DFT-r2SCAN run on HfTi₃C₂ (space group P-3m1) finished: formation energy relative to the convex hull = 67 meV per atom, atomization energy per atom = 6.63 eV/atom, density of states at the Fermi energy = 0.65 per eV per atom, bare electronic specific heat coefficient γ = 9.12 mJ/(mol K²), density ρ = 6.79 g/cc, energy of formation including the spin-orbit interaction = -0.695 eV/atom
DFT-r2SCAN run on Ti₆Fe₅ (space group Immm) finished: formation energy relative to the convex hull = 109 meV per atom, atomization energy per atom = 4.77 eV/atom, density of states at the Fermi energy = 0.40 per eV per atom, bare electronic specific heat coefficient γ = 10.3 mJ/(mol K²), density ρ = 6.32 g/cc
DFT-r2SCAN run on SrCa2Sn9 (space group P4/mmm) finished: formation energy relative to the convex hull = 65 meV per atom, atomization energy per atom = 3.30 eV/atom, density of states at the Fermi energy = 0.27 per eV per atom, bare electronic specific heat coefficient γ = 7.6 mJ/(mol K²), density ρ = 6.28 g/cc, energy of formation including the spin-orbit interaction = -0.358 eV/atom
DFT-r2SCAN run on Sc₂NiGe₃ (space group Cm) finished: formation energy relative to the convex hull = 82 meV per atom, atomization energy per atom = 4.70 eV/atom, density of states at the Fermi energy = 0.60 per eV per atom, bare electronic specific heat coefficient γ = 8.52 mJ/(mol K²), density ρ = 6.06 g/cc
DFT-r2SCAN run on Mn4SnSb3 (space group P-6m2) finished: formation energy relative to the convex hull = 8 meV per atom, atomization energy per atom = 3.16 eV/atom, density of states at the Fermi energy = 0.39 per eV per atom, bare electronic specific heat coefficient γ = 7.36 mJ/(mol K²), density ρ = 6.82 g/cc, energy of formation including the spin-orbit interaction = -0.180 eV/atom
r2SCAN+U run on Ba2La2Cu2Fe2O11 (space group P4mm) finished: formation energy relative to the convex hull = 84 meV per atom, density of states at the Fermi energy = 0.10 per eV per atom, bare electronic specific heat coefficient γ = 4.6 mJ/(mol K²), density ρ = 6.63 g/cc
DFT-r2SCAN run on MnCo₂ (space group Cmcm) finished: formation energy relative to the convex hull = 16 meV per atom, atomization energy per atom = 4.36 eV/atom, density of states at the Fermi energy = 0.44 per eV per atom, bare electronic specific heat coefficient γ = 3.12 mJ/(mol K²), density ρ = 8.17 g/cc
DFT-r2SCAN run on Mg3Ni20P6 (space group Fm-3m) finished: vibrational entropy at 50 K = 49 J/(mol K), vibrational entropy at 100 K = 209 J/(mol K), vibrational entropy at 200 K = 525 J/(mol K), vibrational entropy at 298 K = 768 J/(mol K), vibrational entropy at 600 K = 1241 J/(mol K), vibrational entropy at 1000 K = 1604 J/(mol K)